Calculated properties

Q: What does HISS give for In substituting for Al (next to 12 Ti) in Ti8Al3 (space group C2/m) (1 in 9)?
A: The average DOS within approximately ±0.4 eV of the Fermi level is 0.550 states/eV per atom.

Q: What does LDA give for Cu2GeSeTe2 (space group Cmc21)?
A: The average DOS within approximately ±0.4 eV of the Fermi level is 0.344 states/eV per atom.

Task: estimate the MS0 result for Ti2TaMoCu2 (space group P4mm) (1 + 1 superlattice).
Answer: average DOS within approximately ±0.4 eV of the Fermi level 0.718 states/eV per atom

Task: estimate the PBEsol result for Cu4AlGaS6 (space group Cm).
Answer: average DOS within approximately ±0.4 eV of the Fermi level 0.491 states/eV per atom, Hill shear modulus 30.09 GPa, Hill Young's modulus E$_H$ 81.28 GPa, highest Gamma-point phonon wavenumber of the calculated cell 439.3 cm^-1, energy relative to the composition-weighted average of Cu$_2$AlS$_3$ and Cu$_2$GaS$_3$ in their Imm2 forms 0.513 meV atom⁻¹ and Poisson's ratio from the Hill-averaged bulk and shear moduli 0.350

Q: What does PBEsol give for a neutral Pd vacancy (site 1 of 5) in CrPd14Ag (space group P4/mmm) (32-atom cell)?
A: The average DOS within approximately ±0.4 eV of the Fermi level is 1.317 states/eV per atom, the spin polarization P close to the Fermi level is 18.23 % and the maximum local spin moment is 2.828 μB.

Task: estimate the PBEsol result for the neutral hydrogen interstitial (H$_\text{i}$) in Bi1 Sc1 Se1 (space group P4/nmm) (24-atom simulation cell).
Answer: average DOS within approximately ±0.4 eV of the Fermi level 0.476 states/eV per atom

Q: What does HSE03 give for Mo3 S8 Ti1 (space group Pmm2)?
A: The average DOS within approximately ±0.4 eV of the Fermi level is 0.211 states/eV per atom.

Q: What does HSE12s give for the neutral boron interstitial (B$_\text{i}$) in N1 O1 Ti6 (space group P$\bar{3}$1c) (64-atom simulation cell)?
A: The average DOS within approximately ±0.4 eV of the Fermi level is 0.401 states/eV per atom.

Q: What does HLE17 give for a neutral missing technetium atom (v$_\text{Tc}$) in Cl6 Rb2 Tc1 (space group Fm$\bar{3}$m) (36-atom simulation cell)?
A: The average DOS within approximately ±0.4 eV of the Fermi level is 0.918 states/eV per atom.

Q: What does r2SCAN give for a neutral titanium self-interstitial (Ti$_\text{i}$) in S3 Ti2 (space group P$\bar{3}$1c) (40-atom simulation cell)?
A: The average DOS within approximately ±0.4 eV of the Fermi level is 0.686 states/eV per atom.

Q: What does PBEsol give for Cu2 Li14 O9 (space group P$\bar{3}$)?
A: The average DOS within approximately ±0.4 eV of the Fermi level is 0.389 states/eV per atom, the spin polarization P close to the Fermi level is -63.64 % and the maximum local spin moment is 0.524 μB.

Q: What does WC give for Ca2 Cu1 Pt3 (space group R$\bar{3}$m)?
A: The average DOS within approximately ±0.4 eV of the Fermi level is 0.507 states/eV per atom.

Task: estimate the PBEsol result for a neutral Al vacancy (site 1 of 6) in TiNbW2Al12 (space group Pmmm) (32-atom cell).
Answer: average DOS within approximately ±0.4 eV of the Fermi level 0.237 states/eV per atom

Q: What does GFN1-xTB (tight binding) give for substitutional arsenic on the silicon site (As$_\text{Si}$) (site 2 of 7) in C1 Si7 (space group Pm) (1-in-28 replacement) (remark: doubtful: this method may have relaxed the cell to another structure than the given one)?
A: The average DOS within approximately ±0.4 eV of the Fermi level is 0.260 states/eV per atom.

Task: estimate the HSE06 result for a neutral gold-on-nickel antisite (Au$_\text{Ni}$) in Au1 Ga1 Ni2 (space group P4/mmm) (32-atom simulation cell).
Answer: average DOS within approximately ±0.4 eV of the Fermi level 0.167 states/eV per atom

Q: What does LDA give for Al2 C1 In1 (space group P6$_3$/mmc)?
A: The average DOS within approximately ±0.4 eV of the Fermi level is 0.172 states/eV per atom.

Q: What does r2SCAN give for In4 N1 P2 Sb1 (space group P3m1) (P3m1 ordering, 10% unlike pairs)?
A: The average DOS within approximately ±0.4 eV of the Fermi level is 0.091 states/eV per atom and the configurational energy relative to the ordered P3m1 structure containing 40% unlike pairs is -10.97 meV atom⁻¹.

Q: What does HSE06 give for Au2 V5 Zr1 (space group P$\bar{4}$m2)?
A: The average DOS within approximately ±0.4 eV of the Fermi level is 0.797 states/eV per atom, the highest Gamma-point phonon wavenumber of the calculated cell is 315.2 cm^-1 and the energy relative to the composition-weighted average of V$_3$Au and Zr$_3$Au in their Pm$\bar{3}$n forms is 84.83 meV atom⁻¹.

Q: What does r2SCAN+rVV10 give for Mo2 Se8 Ta1 V1 (space group P3m1) (uniaxial [11$\bar{2}$0] strain of -1.5%)?
A: The average DOS within approximately ±0.4 eV of the Fermi level is 0.197 states/eV per atom, the spin polarization P close to the Fermi level is -10.35 %, the maximum local spin moment is 1.128 μB, the E$_{strain}$ is 2.388 meV atom⁻¹ and the uniaxial stress (tension positive) is -2.434 GPa.

Task: estimate the PBEsol result for Mn13 Sn3 (space group Pm$\bar{3}$m) (remark: doubtful).
Answer: average DOS within approximately ±0.4 eV of the Fermi level 1.238 states/eV per atom, spin polarization P close to the Fermi level 28.19 % and maximum local spin moment 3.291 μB

Task: estimate the LDA result for Hf3 Nb5 Ru4 (space group I4/mmm) (uniaxial [001] strain of +1%).
Answer: average DOS within approximately ±0.4 eV of the Fermi level 0.834 states/eV per atom

Q: What does WC give for Ru5Rh3Pt2 (space group P3m1)?
A: The average DOS within approximately ±0.4 eV of the Fermi level is 1.176 states/eV per atom.

Task: estimate the vdW-DF2 result for Nb1 S2 Se6 Sn3 (space group P2/m).
Answer: average DOS within approximately ±0.4 eV of the Fermi level 0.279 states/eV per atom

Task: estimate the HSE06 result for C1 Mo1 N1 Ru1 W2 (space group Imm2).
Answer: average DOS within approximately ±0.4 eV of the Fermi level 0.317 states/eV per atom and energy relative to the composition-weighted average of Mo$_3$RuCN and W$_3$RuCN in their Imm2 forms -14.21 meV atom⁻¹